DFT results

| compound | space group | case | theory | result |
|---|---|---|---|---|
| LaAuBi2 | P4/nmm | (100) surface, ending in LaAuBi2 over LaAuBi2 | r2SCAN+rVV10 | outward displacement of the outermost La atoms relative to the slab centre -0.22 Å; outward displacement of the outermost Au atoms relative to the slab centre -0.21 Å |
| SrHg3 | P63/mmc | (0001) surface, ending in SrHg3 over SrHg3 | DFT-r2SCAN | outward displacement of the outermost Sr atoms relative to the slab centre -0.06 Å; outward displacement of the outermost Hg atoms relative to the slab centre 0.19 Å |
| Pr5B2C5 | P4/ncc | (001) slab, terminated by Pr4C over 4 C | DFT-r2SCAN | outward displacement of the outermost Pr atoms relative to the slab centre 0.21 Å; outward displacement of the outermost C atoms relative to the slab centre 0.01 Å |
| Sc2Te3 | P2_1/m | (001) slab, terminated by Te over Sc | r2SCAN+rVV10 | outward displacement of the outermost Te atoms relative to the slab centre 0.15 Å |
| fergusonite LuNbO4 | C2/c | (11-1) slab, terminated by O over Lu | DFT-r2SCAN | outward displacement of the outermost O atoms relative to the slab centre 0.05 Å |
| InGeS3 | C2/m | (100) surface, ending in S over S and InGe | r2SCAN+rVV10 | outward displacement of the outermost S atoms relative to the slab centre 0.07 Å |
| Sr6Zn2N | P2_1/c | (010) slab, terminated by Sr over Sr and Zn | DFT-r2SCAN | outward displacement of the outermost Sr atoms relative to the slab centre -0.43 Å |
| Co4Ni3 | Immm | (001) slab, terminated by half a layer of Ni over Co, Ni, Co and Co | DFT-r2SCAN | outward displacement of the outermost Ni atoms relative to the slab centre -0.10 Å |
| Y3Zn4Si4 | Immm | (100) surface, ending in Y3Zn4Si4 over Y3Zn4Si4 | DFT-r2SCAN | outward displacement of the outermost Y atoms relative to the slab centre -0.09 Å; outward displacement of the outermost Si atoms relative to the slab centre -0.01 Å |
| Na3OCl | Pm-3m | (100) surface, ending in half a plane of NaCl over Na2O | DFT-r2SCAN | outward displacement of the outermost Na atoms relative to the slab centre -0.05 Å; outward displacement of the outermost Cl atoms relative to the slab centre -0.10 Å |
| FeB-type TiSi | Pnma | (210) surface, ending in Si over Ti | DFT-r2SCAN | outward displacement of the outermost Si atoms relative to the slab centre 0.11 Å |
| Ni2B | I4/mcm | (101) slab, terminated by Ni over B | DFT-r2SCAN | outward displacement of the outermost Ni atoms relative to the slab centre -0.08 Å |
| BaC8 | Fddd | (001) slab, terminated by half a layer of Ba over 8 C | DFT-r2SCAN | outward displacement of the outermost Ba atoms relative to the slab centre -0.10 Å |
| Zr3InN | Cmcm | (010) surface, ending in half a plane of In over 2 Zr | DFT-r2SCAN | outward displacement of the outermost In atoms relative to the slab centre 0.05 Å |
| MoO(SO4) | P-1 | (01-1) slab, terminated by S over O | r2SCAN+U | outward displacement of the outermost S atoms relative to the slab centre 0.03 Å |
| V2Te3 | C2/m | (20-1) slab, terminated by Te over Te and Te | r2SCAN+rVV10 | outward displacement of the outermost Te atoms relative to the slab centre 0.01 Å |
| Bi2O2(SO4) | C2/c | (110) slab, terminated by O (out of 5 O) over O (out of OS), S (out of OS), 4 O (out of 5 O) and Bi | DFT-r2SCAN | outward displacement of the outermost O atoms relative to the slab centre 0.21 Å |
| β-CrPO4 | Cmcm | (112) slab, terminated by O over O | r2SCAN+U | outward displacement of the outermost O atoms relative to the slab centre -0.27 Å |
| DyP | Fm-3m | (100) slab, terminated by DyP over DyP | DFT-r2SCAN | outward displacement of the outermost P atoms relative to the slab centre 0.03 Å; outward displacement of the outermost Dy atoms relative to the slab centre -0.10 Å |
| Ni3Al7 | Im-3m | (100) slab, terminated by half a layer of Al over NiAl4 | DFT-r2SCAN | outward displacement of the outermost Al atoms relative to the slab centre -0.28 Å |
| MnP-type ZrTe | Pnma | (100) surface, ending in Te over Zr | DFT-r2SCAN | outward displacement of the outermost Te atoms relative to the slab centre -0.12 Å |
| Y3Mg3Ir2Ag | P-62m | (10-10) surface, ending in half a plane of YMgAg over Mg | DFT-r2SCAN | outward displacement of the outermost Y atoms relative to the slab centre -0.38 Å; outward displacement of the outermost Mg atoms relative to the slab centre -0.12 Å; outward displacement of the outermost Ag atoms relative to the slab centre 0.03 Å |
| Fe7Si | I4/mmm | (101) slab, terminated by half a layer of Si over Fe | DFT-r2SCAN | outward displacement of the outermost Si atoms relative to the slab centre -0.24 Å |
| Fe3Se4 | C2/m | (20-1) slab, terminated by Se over Se and Fe | DFT-r2SCAN | outward displacement of the outermost Se atoms relative to the slab centre 0.00 Å |
| SrGa2O4 | P2_1/c | (100) slab, terminated by O over O and Ga | DFT-r2SCAN | outward displacement of the outermost O atoms relative to the slab centre -0.29 Å |
| MnRu6Si5 | Cmmm | (010) slab, terminated by Ru2Si2 over MnRu2Si | DFT-r2SCAN | outward displacement of the outermost Ru atoms relative to the slab centre -0.10 Å |
| D03 FeCo3 | - | (110) slab, terminated by FeCo3 over FeCo3 | DFT-r2SCAN | outward displacement of the outermost Fe atoms relative to the slab centre 0.04 Å; outward displacement of the outermost Co atoms relative to the slab centre -0.05 Å |
| Y3In5 | Cmcm | (110) slab, terminated by In over Y | DFT-r2SCAN | outward displacement of the outermost In atoms relative to the slab centre -0.13 Å |
| Sc2N | R-3m | (01-12) surface, ending in Sc over Sc and 2 N | DFT-r2SCAN | outward displacement of the outermost Sc atoms relative to the slab centre -0.10 Å |
| Ba6PtRu2O12Cl2 | P-3m1 | (0001) slab, terminated by Cl over Ba | DFT-r2SCAN | outward displacement of the outermost Cl atoms relative to the slab centre -0.03 Å |
| double perovskite La2MgGeO6 | - | (10-11) slab, terminated by half a layer of Mg over O | DFT-r2SCAN | outward displacement of the outermost Mg atoms relative to the slab centre -0.35 Å |
| Zn2InTaN4 | Pmn21 | (010) surface, ending in Zn2N2 over InTaN | DFT-r2SCAN | outward displacement of the outermost Zn atoms relative to the slab centre -0.31 Å; outward displacement of the outermost N atoms relative to the slab centre -0.06 Å |